AlBaF6 (space group R-3m, #166) by r2SCAN meta-GGA -> Curie point 94 K, mean-field ordering temperature 175 K, T_CW 175 K, spin-wave bandwidth 933 meV
Cs2F6HgNa (space group Fm-3m, #225) by r2SCAN meta-GGA -> Curie point 86 K, mean-field ordering temperature 108 K, T_CW 108 K, spin-wave bandwidth 74 meV
K3LiMn2Br9 (space group P-3m1) by r2SCAN meta-GGA -> Curie point 288 K, mean-field ordering temperature 496 K, T_CW 496 K, spin-wave bandwidth 95 meV
AgMnO7V2 (space group C2, #5) by r2SCAN+U -> Curie point 15 K, mean-field ordering temperature 23 K, T_CW 23 K, spin-wave bandwidth 7.4 meV, spin wave stiffness D 12 meV Å², micromagnetic exchange stiffness 0.13 pJ/m
CaLaCrWO6 (space group Pc) by r2SCAN meta-GGA -> Curie point 367 K, mean-field ordering temperature 498 K, T_CW -386 K, spin-wave bandwidth 158 meV, spin wave stiffness D 1460 meV Å², micromagnetic exchange stiffness 4.9 pJ/m
AsMnO6V (space group P-31c, #163) by r2SCAN+U -> Curie point 6.1 K, mean-field ordering temperature 7.9 K, T_CW 7.9 K, spin-wave bandwidth 1.6 meV, spin wave stiffness D 4.0 meV Å², micromagnetic exchange stiffness 0.08 pJ/m
Ba2CrS4 (space group Pnma, #62) by r2SCAN+rVV10 -> Curie point 11 K, mean-field ordering temperature 33 K, T_CW 33 K, spin-wave bandwidth 17 meV, spin wave stiffness D 11 meV Å², micromagnetic exchange stiffness 0.05 pJ/m
CrO4Rh (space group Cmmm, #65) by r2SCAN meta-GGA -> Curie point 378 K, mean-field ordering temperature 534 K, T_CW 534 K